Computed values

1. Cu3Au-type Ni₃Pt: TPSS net magnetic moment 2.51 μB/formula unit
2. MoTa₃Rb₂O₁₂ (space group R-3m): DFT-r2SCAN net magnetic moment 1.00 μB/formula unit
3. SbAs (space group R3m): DFT (LDA) net magnetic moment 0.00 μB/formula unit
4. ReNbS₄ (space group P-6m2): PBE+D3(BJ) net magnetic moment 0.22 μB/formula unit
5. MnCl₂ (space group P2/m): r2SCAN+U net magnetic moment 3.3 μB/formula unit
6. GaSiO3 (space group P-31m): r2SCAN0 net magnetic moment 0.00 μB/formula unit
7. NpK₅O₅ (space group C2): DFT-r2SCAN net magnetic moment 0.00 μB/formula unit
8. BeCd₃Se₄ (space group I-42m): DFT-HSE06 net magnetic moment 0.00 μB/formula unit
9. KI (space group Cmcm): DFT-PBE net magnetic moment 0.00 μB/formula unit
10. Sc3Ga4TiO12 (space group P-1): DFT-r2SCAN net magnetic moment 0.00 μB/formula unit
11. W₁₀Ta₅Rb₄N₂₀ (space group Pmm2): r2SCAN+rVV10 net magnetic moment 0.00 μB/formula unit
12. Ag₅Cs₁₀F₁₆ (space group I4/m): DFT-r2SCAN (remark: the magnetic order is undecided) net magnetic moment 1.00 μB/formula unit
13. Cs₃F (space group Pm-3m): r2SCAN+rVV10 net magnetic moment 0.00 μB/formula unit
14. NpPd2Sb (space group P21/m): r2SCAN+rVV10 (remark: the magnetic order is undecided) net magnetic moment 0.00 μB/formula unit
15. Zn₂CdSrS₄ (space group I-42m): DFT-r2SCAN net magnetic moment 0.00 μB/formula unit
16. B2CoNi (space group P4/mmm): DFT-r2SCAN (remark: another spin order may be lower) net magnetic moment 0.83 μB/formula unit
17. Co₄ZnO₇ (space group C2/c): PBE+U net magnetic moment 0.00 μB/formula unit
18. CrAgTl₂Br₆ (space group P2₁/c): r2SCAN+U+rVV10 net magnetic moment 0.00 μB/formula unit
19. SnMgLa₂O₆ (space group P2₁/c): r2SCAN+U net magnetic moment 0.00 μB/formula unit
20. ZrLi₂TeO₆ (space group R3): DFT-HSE06 net magnetic moment 0.00 μB/formula unit
21. GdOsB2 (space group Pnma): PBE+U net magnetic moment 7.01 μB/formula unit
22. BiAlPd₂Fe₄ (space group R3m): revPBE (remark: another spin order may be lower) net magnetic moment 11.13 μB/formula unit
23. SnNpInCl₆ (space group P-31c): r2SCAN+U net magnetic moment 4.00 μB/formula unit
24. layered perovskite Ti₂Ca₃O₇: DFT-r2SCAN net magnetic moment 0.00 μB/formula unit